First-principles data

Q: What does SevenNet-l3i5 (machine-learned potential) give for rhombohedral Bi3AlO6 (space group No. 146)?
A: The unit cell volume (hexagonal axes) is 434.6 Å³ and the number of formula units Z is 3.

Q: What does r2SCAN give for Cu2GeS3 (space group Cm)?
A: The volume of the conventional unit cell is 219.5 Å³, the number of atoms in the cell is 12 and the volume per atom is 18.29 Å³.

Q: What does LDA give for trigonal Si2CGe (space group No. 156)?
A: The cell volume V is 173.8 Å³ and the number of formula units Z is 3.

Task: estimate the HSE06 result for tetragonal Tl2MnSiTe4 (space group No. 121).
Answer: cell volume V (Z = 2) 513.6 Å³ and volume per atom 32.10 Å³

Q: What does PBEsol give for tetragonal TiNb2CN2 (space group No. 139)?
A: The conventional cell volume is 124.6 Å³ and the number of formula units Z is 2.

Task: estimate the PBEsol result for orthorhombic Na3PS4 (space group No. 31).
Answer: volume of the conventional unit cell 410.6 Å³ and number of atoms in the cell 16

Q: What does SevenNet-0 (machine-learned potential) give for trigonal HfSiO4 (space group No. 164)?
A: The cell volume V is 271.3 Å³ and the number of atoms in the cell is 12.

Q: What does r2SCAN give for MoAs2Se (space group P-1)?
A: The volume of the unit cell (Z = 4) is 338.9 Å³ and the volume per atom is 21.18 Å³.

Task: estimate the r2SCAN result for orthorhombic Ca2Pd10H (space group No. 35).
Answer: unit cell volume (Z = 2) 438.1 Å³

Q: What does PET-OMat-S (machine-learned potential) give for hexagonal AuHg (space group No. 194)?
A: The unit cell volume (4 atoms) is 96.19 Å³.

Q: What does optPBE-vdW give for tetragonal NiCu6Zn (space group No. 123)?
A: The conventional cell volume (8 atoms) is 97.72 Å³ and the volume per atom is 12.21 Å³.

Task: estimate the r2SCAN result for CuAl3 (space group Pm-3m).
Answer: conventional cell volume (Z = 1) 58.70 Å³ and volume per atom 14.68 Å³